DFT results

B4C (space group Cm)
functional: Boltzmann equation in the hybrid HSE06
relative weight of the Wigner coherence term in κ_lat at 300 K (BTE with the HSE06 hybrid functional): 0.19 %
lattice thermal conductivity anisotropy ratio κ_max/κ_min at 300 K (BTE, HSE06): 1.17
lattice contribution to the thermal conductivity at 300 K, minimized over direction (Boltzmann equation, HSE06 hybrid functional): 162.90 W/(m·K)
mode-averaged relative phonon linewidth ⟨Γ/ω⟩ (HSE06 + BTE, 300 K): 0.17 %
κl,avg (HSE06, T = 300 K): 175.5 W/(m·K)
measured: B4C (B4C type, R-3m): thermal conductivity 27 W/(m K)

orthorhombic ScGd3O6 (space group Cmc21)
functional: Boltzmann equation in the hybrid HSE06
relative weight of the Wigner coherence term in κ_lat at 300 K (BTE with the HSE06 hybrid functional): 12.74 %
mode-averaged relative phonon linewidth ⟨Γ/ω⟩ (HSE06 + BTE, 300 K): 2.84 %

rhombohedral Al2C3N6 (space group R-3c)
functional: Boltzmann equation in the hybrid HSE06
relative weight of the Wigner coherence term in κ_lat at 300 K (BTE with the HSE06 hybrid functional): 5.11 %
lattice thermal conductivity anisotropy ratio κ_max/κ_min at 300 K (BTE, HSE06): 1.45
lattice contribution to the thermal conductivity at 300 K, minimized over direction (Boltzmann equation, HSE06 hybrid functional): 11.71 W/(m·K)
mode-averaged relative phonon linewidth ⟨Γ/ω⟩ (HSE06 + BTE, 300 K): 1.21 %
κl,avg (HSE06, T = 300 K): 13.5 W/(m·K)

trigonal MgAs2O6 (space group P-31m)
functional: Boltzmann equation in the hybrid HSE06
relative weight of the Wigner coherence term in κ_lat at 300 K (BTE with the HSE06 hybrid functional): 1.61 %
lattice thermal conductivity anisotropy ratio κ_max/κ_min at 300 K (BTE, HSE06): 2.80
lattice contribution to the thermal conductivity at 300 K, minimized over direction (Boltzmann equation, HSE06 hybrid functional): 8.73 W/(m·K)
mean phonon Γ/ω (HSE06, 300 K): 0.9 %
direction-averaged lattice thermal conductivity κ_lat at 300 K from the HSE06 phonon BTE: 19.24 W/(m·K)